DFT results

[r2SCAN] monticellite (CaMgSiO4) [Pnma]: electric field gradient (EFG) Vzz at calcium nuclei = 3.02 ×10²¹ V/m², electric field gradient asymmetry η at the calcium nucleus = 0.08, Ca quadrupolar coupling constant CQ (absolute value) = 2.98 MHz, highest pure quadrupole resonance frequency of calcium = 0.639 MHz, electric field gradient (EFG) Vzz at magnesium nuclei = -1.36 ×10²¹ V/m², electric field gradient asymmetry η at the magnesium nucleus = 0.45